First-principles data

TcSi in P213 by DFT-r2SCAN -> technetium 4d density of states at the Fermi energy per eV per technetium atom 1.18, silicon 3p density of states at the Fermi energy per eV per silicon atom 0.11
monoclinic perovskite lanthanum vanadium trioxide by DFT-HSE06 -> high-frequency relative permittivity 5.09, index of refraction (n) 2.26, birefringence 0.104, reflectance in the transparent region below the gap 0.149, electronic polarizability α_e 8.36 Å³ per formula unit